When cubic YGe in F4̄3m is calculated with PBEsol, the density of states N(E) averaged over approximately EF ± 0.2 eV is 1.736 states/eV per atom, the mean carrier speed at the Fermi energy is 1.996 10⁵ m/s and the total energy with respect to the Cmcm structure is 1133 meV atom⁻¹.

When tetragonal Ru₃InSi₂ in P4/mmm is calculated with PBEsol, the density of states N(E) averaged over approximately EF ± 0.2 eV is 0.523 states/eV per atom, the Voigt–Reuss–Hill shear modulus is 92.99 GPa, the VRH Young's modulus is 245.3 GPa, the elastic constant C11 is 427.6 GPa, the elastic constant C12 is 134.8 GPa and the elastic constant C13 is 152.2 GPa.

When tetragonal Ti₄CuZn in P4/mmm is calculated with HSE06, the density of states N(E) averaged over approximately EF ± 0.2 eV is 0.473 states/eV per atom, the Voigt–Reuss–Hill shear modulus is 74.30 GPa, the VRH Young's modulus is 186.7 GPa, the elastic constant C11 is 224.3 GPa, the elastic constant C12 is 51.63 GPa and the elastic constant C13 is 108.0 GPa.

When monoclinic Ca₃Pt₄Ga₂ in C2/m is calculated with vdW-DF-cx (remark: doubtful), the density of states N(E) averaged over approximately EF ± 0.2 eV is 0.468 states/eV per atom.

When rhombohedral Sn₃Si₅ in R3m (with the lattice vectors of Ge₃Si₅) is calculated with r2SCAN, the density of states N(E) averaged over approximately EF ± 0.2 eV is 0.198 states/eV per atom.

When tetragonal ZrTi₂N₃ in I4/mmm (uniaxial [110] strain of -0.75%) is calculated with r2SCAN, the density of states N(E) averaged over approximately EF ± 0.2 eV is 0.378 states/eV per atom, the strain energy per atom is 0.957 meV atom⁻¹ and the σ (uniaxial, tension positive) is -3.854 GPa.

When tetragonal GeP in I4mm is calculated with LDA, the density of states N(E) averaged over approximately EF ± 0.2 eV is 0.198 states/eV per atom, the mean carrier speed at the Fermi energy is 15.16 10⁵ m/s, the direction-averaged Drude plasma frequency is 8.278 eV, the ħω_p,ab is 9.859 eV, the intraband plasma frequency ωp (E ∥ c) is 3.344 eV and the ⟨ρλ⟩ (orientational average) is 10.90 10⁻¹⁶ Ω m².

We ran PBEsol on tetragonal La₃AlO in P4/mmm and found that its density of states N(E) averaged over approximately EF ± 0.2 eV is 0.945 states/eV per atom, its Voigt–Reuss–Hill shear modulus is 22.03 GPa, its VRH Young's modulus is 59.31 GPa, its elastic constant C11 is 88.69 GPa, its elastic constant C12 is 39.38 GPa and its elastic constant C13 is 62.55 GPa.

We ran r2SCAN on ZrPd2NiSi4 in Pm (+0.75% biaxial strain in the (100) plane) and found that its density of states N(E) averaged over approximately EF ± 0.2 eV is 0.359 states/eV per atom, its strain energy per atom is 0.967 meV atom⁻¹ and its mean biaxial stress (tension positive) is 1.394 GPa.

When Ir3Te4 in R-3m (-1.6% biaxial strain in the (11-20) plane) is calculated with BLYP, the density of states N(E) averaged over approximately EF ± 0.2 eV is 0.899 states/eV per atom.

When rhombohedral Hf₂AuC in R3m is calculated with HSE12s, the density of states N(E) averaged over approximately EF ± 0.2 eV is 0.834 states/eV per atom and the mean carrier speed at the Fermi energy is 2.991 10⁵ m/s.

We ran HSE06 on monoclinic CsLiO₂Cl in Cm and found that its density of states N(E) averaged over approximately EF ± 0.2 eV is 0.209 states/eV per atom, its Voigt–Reuss–Hill shear modulus is 5.23 GPa, its VRH Young's modulus is 14.14 GPa, its νH is 0.353, its longitudinal sound speed in the polycrystalline material is 2.845 km/s and its polycrystalline shear wave velocity is 1.357 km/s.

When orthorhombic SrCaIr₄Ge₄ in Cmmm is calculated with WC, the density of states N(E) averaged over approximately EF ± 0.2 eV is 0.272 states/eV per atom.

When orthorhombic SrPdSi₂ in Cmcm is calculated with MS1, the density of states N(E) averaged over approximately EF ± 0.2 eV is 0.401 states/eV per atom.

We ran r2SCAN on tetragonal Sr₂Ni₃ZnGe₄ in P4̄m2 and found that its density of states N(E) averaged over approximately EF ± 0.2 eV is 0.445 states/eV per atom.

We ran PBEsol on hcp V and found that its density of states N(E) averaged over approximately EF ± 0.2 eV is 1.693 states/eV per atom, its mean carrier speed at the Fermi energy is 3.356 10⁵ m/s and its structural energy difference ΔE relative to the bcc phase is 265.2 meV atom⁻¹.

When CuIn4Sb in C2/m (on the lattice of AgIn4Sb) is calculated with HSE06, the density of states N(E) averaged over approximately EF ± 0.2 eV is 0.399 states/eV per atom.

When cubic YbAu₂ in Fd3̄m is calculated with r2SCAN (remark: doubtful: two programs disagree under PBEsol), the density of states N(E) averaged over approximately EF ± 0.2 eV is 0.543 states/eV per atom.

When hexagonal Ni₃In₂Bi in P6/mmm (under biaxial strain of +2.25% in the (0001) plane) is calculated with LDA, the density of states N(E) averaged over approximately EF ± 0.2 eV is 0.686 states/eV per atom, the strain energy per atom is 11.69 meV atom⁻¹ and the mean biaxial stress (tension positive) is 4.753 GPa.

When a (010) surface slab of MnFe₆Al₅ (approximately 12 Å thick, {110} in cubic notation, with tin replacing the outermost aluminum) is calculated with LDA, the density of states N(E) averaged over approximately EF ± 0.2 eV is 1.052 states/eV per atom, the near-EF spin polarization is -19.50 % and the largest on-site spin moment is 1.670 μ_B.

We ran rev-vdW-DF2 on monoclinic VPtS₃Se in Pm (with the lattice vectors of SnPtS₃Se) and found that its density of states N(E) averaged over approximately EF ± 0.2 eV is 0.638 states/eV per atom, its near-EF spin polarization is 78.08 % and its largest on-site spin moment is 1.239 μ_B.

When the (001) surface of Mg5In6Al in Immm (20.4 Å film) is calculated with r2SCAN, the density of states N(E) averaged over approximately EF ± 0.2 eV is 0.389 states/eV per atom.